Compound	Symmetry	Theory	Stiffness matrix element C11 [GPa]	Stiffness matrix element C12 [GPa]	Stiffness matrix element C13 [GPa]	Stiffness matrix element C22 [GPa]	Stiffness matrix element C23 [GPa]	Stiffness matrix element C33 [GPa]
monoclinic intermetallic Ti2Pd3Au6	C2/m, No. 12	r2SCAN meta-GGA	237	156	126	220	162	218